Ag3(NO3)2(N3) (space group Cmc21)
functional: r2SCAN
computed dE_g^dir/d ln V: 2.03 eV
bulk modulus of elasticity: 31.5 GPa

monoclinic MnV11N6H2 (space group Cm), j: 0.73, double counting: following, bands: r2scan, kelvin: 600
functional: r2SCAN+DMFT at 600 K with J = 0.73 eV
magnetic-ion contribution to the states at the poorer edge of the DMFT gap (0 if there is no gap or a wide band sets it): 0.00 %

orthorhombic CaLa2Au3 (space group Cmmm)
functional: r2SCAN
DOS(EF): 0.73 per eV per atom

monoclinic silver(I) fluorosulfate (AgSO3F) (space group P21)
functional: r2SCAN
elastic constant C46: -0.2 GPa

orthorhombic Sc2NiB4 (space group Ibam)
functional: PBEsol
electronic DOS in a window of about ±0.4 eV centered on the Fermi energy: 0.464 states/eV per atom

SrNiGa2 (space group Cmcm)
functional: r2SCAN
ε2^inter(3 eV): 11
ε2^inter(5 eV): 6.0

trigonal Pd3TeSSe4 (space group P3m1), +1% (0001) biaxial strain
functional: rev-vdW-DF2
electronic DOS in a window of about ±0.2 eV centered on the Fermi energy: 0.449 states/eV per atom
ΔE vs. the undeformed cell: 1.618 meV per atom
average in-plane stress (σxx + σyy)/2 (tensile > 0): 1.266 GPa

PaTe2Br2 (space group C2/m)
functional: r2SCAN+rVV10
bandgap calculated with spin–orbit coupling (SOC): 0.00 eV

monoclinic ordered In0.25Al0.75P0.5Sb0.25As0.25 (space group Cm)
functional: r2SCAN
atomic volume: 24.3 A^3/atom

tetragonal LaBi2Cu2O4Te2 (space group I4/mmm)
functional: r2SCAN+rVV10
R at λ = 450 nm: 27 %
R at λ = 550 nm: 27 %
R at λ = 633 nm: 25 %
R at λ = 650 nm: 24 %

rhombohedral Sr2SbI (space group R-3m)
functional: r2SCAN
atomic volume: 40.3 A^3/atom

tetragonal Y2Au4ZnIn (space group P4/mmm)
functional: r2SCAN
hyperbolic bandwidth: 0.00 eV
average interband dielectric loss factor ε″ over the 800–2500 nm band: 39

orthorhombic aluminum thiophosphate (AlPS4) (space group I222)
functional: r2SCAN+rVV10
Pugh ratio (K/G): 1.97
vl: 3.68 km/s
transverse sound velocity: 2.03 km/s
average sound speed v_avg: 2.26 km/s
TD: 232 K
lower limit of lattice thermal conductivity: 0.51 W/m·K

rhombohedral La8SbP3Te4 (space group R-3m), neutral V_P, supercell size: 32 atoms
functional: r2SCAN+SOC
electronic DOS in a window of about ±0.4 eV centered on the Fermi energy: 0.492 states/eV per atom

cubic BaNiAl (space group P213)
functional: r2SCAN
ε1 at 633 nm: -2.2
ε2 at 633 nm: 20

monoclinic Hf5ZrC6 (space group C2/m)
functional: r2SCAN
elastic constant C44: 196 GPa
elastic constant C55: 195 GPa
elastic constant C66: 189 GPa
elastic constant C15: -7.9 GPa
elastic constant C25: 8.4 GPa
elastic constant C35: 0.4 GPa

PtVO4 (space group I41md)
functional: r2SCAN
E_form: -1.66 eV/atom

orthorhombic Sr2Cu3O5 (space group Cmmm)
functional: r2SCAN
E_form: -1.70 eV/atom

orthorhombic LaRuZn4 (space group Cmmm)
functional: r2SCAN
atomic volume: 20.1 A^3/atom

tetragonal Mg3HfPt12 (space group P4/mmm)
functional: r2SCAN
elastic constant C11: 307 GPa
elastic constant C12: 171 GPa
elastic constant C13: 171 GPa
elastic constant C33: 300 GPa
elastic constant C44: 117 GPa
elastic constant C66: 119 GPa

tetragonal Y3Sb (space group P42/n)
functional: r2SCAN+rVV10
net spin moment: 0.00 μB/atom

polar orthorhombic hafnium dioxide (space group Pca21), Ta_Hf–Sr_Hf complex
functional: HSE06
remark: some electrons of Sr_Hf–Ta_Hf(-5) may be the host's own; Sr_Hf–Ta_Hf(-5) may not be converged; some electrons of Ta_Hf(-3) may be the host's own
binding energy (> 0 is attractive) for Sr_Hf[2−] + Ta_Hf[3−] → (Sr_Hf-Ta_Hf)[5−]: -0.54 eV

ScN(100) (Fm-3m) on a CuAlS2(101) (I-42d) substrate
functional: r2SCAN+rVV10 with HSE06 band edges
valence band step from CuAlS2 to ScN: 0.85 eV
conduction band step from CuAlS2 to ScN: -1.36 eV

β-digallium triselenide, Ga_Se, 4a (0.13, 0.41, 0.36), allowed μi giving the lowest defect ΔHf
functional: r2SCAN with HSE06 band edges
remark: further charges may be stable
defect formation energy ΔHD,q (q = +3, EF = EV): 0.75 eV
defect formation energy ΔHD,q (q = +1, EF = EV): 1.06 eV
defect formation energy ΔHD,q (q = 0, EF = EV): 2.32 eV
defect formation energy ΔHD,q (q = -1, EF = EV): 3.79 eV
defect formation energy ΔHD,q (q = -2, EF = EV): 6.16 eV